Simulation summary

| formula | symmetry | method | bulk modulus K [GPa] | observed |
|---|---|---|---|---|
| Mn5Ge | P-1, triclinic | DFT-r2SCAN | 69 | - |
| PbLaSbO6 | P312, trigonal | DFT-PBEsol | 125 | - |
| La2Zn3Ge6 | Cmcm | DFT-r2SCAN | 78 | - |
| Ti3In5 | Pmmm | DFT-r2SCAN | 85 | - |
| AlMgIr2 | P4/mmm, tetragonal | HSE03 | 197 | - |
| RhAgS2 | R-3m, rhombohedral | SevenNet-l3i5 (machine-learned potential) | 79 | - |
| ZnAuY | P-62m, hexagonal | DFT-r2SCAN | 95 | - |
| BiPbRbTeO6 | Pmn2_1, orthorhombic | DFT-r2SCAN | 89 | - |
| AgNi3Y4 | Pmm2, orthorhombic | DFT-r2SCAN | 78 | - |
| GaCu2S3 | Cc, monoclinic | DFT-r2SCAN | 86 | - |
| chalcopyrite-type SnZnP2 | - | r2SCAN, Reuss's bound at 300 K | 72 | bulk modulus = 69.4 GPa (chalcopyrite, 298 K) |
| PtMg3Y | P2_1/m, monoclinic | DFT-r2SCAN | 58 | - |